formula & space group & case & method & remark & result \\
\hline
ZrTiI4 & - & neutral Zr vacancy in a sheet, 36-atom cell & r²SCAN & - & ionization potential 4.45 eV \\
TiVGaC & P-3m1, trigonal & - & r²SCAN & - & interband ε2 (3 eV) 15; interband ε2 (5 eV) 14 \\
Li2PaWO6 & P-1, triclinic & - & r²SCAN & - & bulk over shear modulus 2.09; longitudinal sound speed 5.42 km/s; transverse sound speed 2.93 km/s; mean sound speed 3.27 km/s; Debye temperature 429 K; minimum lattice thermal conductivity 1.2 W/(m K) \\
Pt2In14Ga3O8F15 & R-3, rhombohedral & - & r²SCAN & - & electrons per atom (filled shells, F 2p) 5.5; band centre from the valence band top (filled shells, F 2p) -4.57 eV \\
Sr3IrGa & Pmmn & - & r²SCAN & - & mean Bader basin volume (Sr) 23.6 Å³; mean Bader basin volume (Ir) 44.7 Å³; mean Bader basin volume (Ga) 42.7 Å³ \\
Ba2AgSbO6 & I4/m, tetragonal & - & GGA-PBEsol & - & energy of formation -1.78 eV per atom \\
NiAuZn2 & I4/mmm, tetragonal & - & r²SCAN & - & interband ε2 (3 eV) 17; interband ε2 (5 eV) 6.9 \\
Ra2AgScO4 & P4/mmm, tetragonal & - & r²SCAN shifted to the HSE06 gap & - & refractive index at long wavelengths 2.10; electronic permittivity 4.41; refractive index at 589 nm 2.18; birefringence at long wavelengths 0.093; birefringence at 589 nm 0.114; Abbe number 18 \\
C8H12ClNO2 & Cc, monoclinic & - & r²SCAN+rVV10 & - & electron density of states mass 6.7 m_e; effective density of conduction states at 300 K 4.4e+20 per cm³; distance to the next conduction band 0.28 eV; hole mass 5.4 m_e; hole density of states mass 8.4 m_e; effective density of valence states at 300 K 6.1e+20 per cm³ \\
TiMnCo & Imma, orthorhombic & - & r²SCAN & - & shear modulus 89.9 GPa; Young's modulus 219 GPa; Poisson ratio 0.22; density 6.62 g/cm³; hydrostatic bulk modulus 127 GPa; universal anisotropy index 0.22 \\
P4/mbm Mo3B2(100) on Fd-3m Si(100) & - & - & r²SCAN+rVV10 with HSE06 band edges & this method failed a lab check: a barrier's change between two metals on one substrate & electron barrier 0.609 eV; hole barrier 0.506 eV \\
LiAcOI2 & P4/nmm, tetragonal & - & r²SCAN shifted to the HSE06 gap+SOC & - & refractive index at long wavelengths 2.04; electronic permittivity 4.17; refractive index at 589 nm 2.10; birefringence at long wavelengths 0.032; birefringence at 589 nm 0.034; Abbe number 27 \\
tribarium tungstate (Ba3WO6) & R-3, rhombohedral & 600 K & r²SCAN & - & frequency below which heat is carried (50%) 35 cm-1; frequency below which heat is carried (90%) 115 cm-1 \\
antifluorite dirhodium phosphide & - & - & r²SCAN & - & elastic constant (C11) 511 GPa; elastic constant (C12) 115 GPa; elastic constant (C44) 52.8 GPa \\
Ba2CaGa2O6 & I4/mmm, tetragonal & - & r²SCAN & - & volume 14.1 Å³ per atom \\
NaBiWTeO8 & I-4 & - & r²SCAN & - & quadrupole coupling size (Bi) 0.675 MHz; highest NQR line (Bi) 0.112 MHz; field gradient Vzz (W) 6.75 ×10²¹ V/m²; field gradient's asymmetry (W) 0.00; field gradient Vzz (Te) 7.59 ×10²¹ V/m²; field gradient's asymmetry (Te) 0.00 \\
Na3Pa2ZrTe6 & C2/m, monoclinic & - & r²SCAN+rVV10 & - & states at the Fermi level 0.51 per eV per atom \\
BiSn4Se7 & Cm, monoclinic & - & r²SCAN+rVV10 & - & volume 27.5 Å³ per atom \\
La2MnGa6 & Fm-3m, cubic & - & r²SCAN & - & site moments (La) -0.05 μB; site moments (Mn) 3.44 μB; site moments (Ga) -0.05 μB \\
Ce2O2Se & P-3m1 & - & r²SCAN & - & energy of formation -3.32 eV per atom \\
K2Cu2ThS4 & C2/m & - & r²SCAN & - & highest phonon frequency 312 cm-1; mean phonon frequency 159 cm-1; Debye temperature of the mean phonon frequency 305 K; widest phonon gap 11 cm-1; zero point energy 29.5 meV/atom; isochoric specific heat at 298 K 0.374 J/(g K) \\
BaRhZnIn2 & P4/mmm, tetragonal & - & r²SCAN & - & elastic constant (C11) 170 GPa; elastic constant (C12) 16.2 GPa; elastic constant (C13) 16.3 GPa; elastic constant (C33) 139 GPa; elastic constant (C44) 19.1 GPa; elastic constant (C66) 12.3 GPa \\
S_Si at the PtSi(110)/Si(111) interface & - & 1.3·10¹⁴ at./cm² & r²SCAN & another sort of site lies lower; an idealized interface; this method failed its lab check & segregation energy (from the interior of Si) -2.13 eV; segregation energy (from the interior of PtSi) -2.48 eV; partition energy (inside PtSi less inside Si) 0.35 eV; shift of the electron barrier (doped less clean) -0.08 eV \\
rock-salt strontium monosulfide & - & substitutional chlorine impurity at the sulfur site, at the chemical potential limit most favorable to the defect & r²SCAN+rVV10 with HSE06 band edges & - & formation energy with Fermi level in mid gap -1.45 eV \\
CsAgGa2I8 & P-3, trigonal & - & r²SCAN+rVV10 & - & volume 39.4 Å³ per atom \\
Li2AlH5 & P4/mmm, tetragonal & - & PBEsol+SOC & - & hole mass (harmonic mean over directions) 0.791 m_e \\
Ni2Be4Si & P63mc & - & r²SCAN & - & states at the Fermi level 0.095 per eV per atom \\
KPbCrCl6 & P312, trigonal & - & r²SCAN+U+rVV10 & - & electron mass (in the ab plane) 12 m_e; electron mass (along c) 7.9 m_e \\
MnPd2O6 & Pnnm, orthorhombic & - & r²SCAN shifted to the HSE06 gap & - & refractive index at 589 nm (along a) 3.80; refractive index at 589 nm (along b) 3.94; refractive index at 589 nm (along c) 4.14 \\
lithium monouranate (Li2UO4) & Pnma, orthorhombic & - & r²SCAN shifted to the HSE06 gap & - & refractive index at long wavelengths 2.01; electronic permittivity 4.05; refractive index at 589 nm 2.07; birefringence at long wavelengths 0.022; birefringence at 589 nm 0.004; Abbe number 25 \\
LaTmO3 & Pnma & interstitial Tm & r²SCAN with HSE06 band edges & 4f levels left out & transition level above valence band (+3/+2) 4.63 eV; transition level below conduction band (+3/+2) 1.81 eV; transition level above valence band (+2/+1) 4.89 eV; transition level below conduction band (+2/+1) 1.56 eV; transition level above valence band (+1/0) 5.04 eV; transition level below conduction band (+1/0) 1.41 eV \\
Ti3PtN & Imma & - & r²SCAN & - & wavelength (dip in reflectance) 440 nm; reflectance (dip in reflectance) 44 % \\